Computed values

r2SCAN+U gives triclinic MgNiP2O7 [P-1, #2] (T = 600 K) a median free path (heat carriers) of 13 nm, a median speed (heat carriers) of 3.7 km/s and a median lifetime (heat carriers) of 2.9 ps.
r²SCAN gives rhombohedral BiMg2ScO6 [R3, #146] (T = 300 K) a median free path (heat carriers) of 91 nm, a median speed (heat carriers) of 3.6 km/s and a median lifetime (heat carriers) of 20 ps.
r²SCAN gives tetragonal ordered MgSe0.2S0.8 [I4/mmm, #139] (T = 600 K) a median free path (heat carriers) of 19 nm, a median speed (heat carriers) of 3.8 km/s and a median lifetime (heat carriers) of 5.7 ps.
r²SCAN predicts that SrGeS2 [Pm] (at 300 K) has a median free path (heat carriers) of 16 nm, a median speed (heat carriers) of 2.5 km/s and a median lifetime (heat carriers) of 5.8 ps.
r2SCAN+rVV10 predicts that monoclinic BaB2Se4 [Cc, #9] (T = 300 K) has a median free path (heat carriers) of 10 nm, a median speed (heat carriers) of 1.7 km/s and a median lifetime (heat carriers) of 6.0 ps.
r2SCAN+rVV10 predicts that InGa7Sb8 [F-43m] (at 300 K) has a median free path (heat carriers) of 320 nm, a median speed (heat carriers) of 2.2 km/s and a median lifetime (heat carriers) of 160 ps.
r2SCAN+U gives orthorhombic ordered Cd0.5Zn0.5CoF4 [Cmmm, #65] (T = 300 K) a median free path (heat carriers) of 9.7 nm, a median speed (heat carriers) of 2.5 km/s and a median lifetime (heat carriers) of 3.3 ps.
r2SCAN+rVV10 gives monoclinic CeSe2Br2 [C2/m, #12] (T = 300 K) a median free path (heat carriers) of 15 nm, a median speed (heat carriers) of 1.3 km/s and a median lifetime (heat carriers) of 11 ps.
r²SCAN gives hexagonal CaGa2P2 [P6_3/mmc, #194] (T = 600 K) a median free path (heat carriers) of 21 nm, a median speed (heat carriers) of 3.0 km/s and a median lifetime (heat carriers) of 7.2 ps.
r²SCAN gives triclinic CeHf7O16 [P1, #1] (T = 600 K) a median free path (heat carriers) of 23 nm, a median speed (heat carriers) of 2.9 km/s and a median lifetime (heat carriers) of 7.4 ps.
r2SCAN+U gives suzukiite (BaVSi2O7) (T = 300 K) a median free path (heat carriers) of 36 nm, a median speed (heat carriers) of 3.3 km/s and a median lifetime (heat carriers) of 12 ps.
r²SCAN predicts that orthorhombic MgTa2O6 [Pbcn, #60] (T = 600 K) has a median free path (heat carriers) of 21 nm, a median speed (heat carriers) of 2.7 km/s and a median lifetime (heat carriers) of 7.0 ps.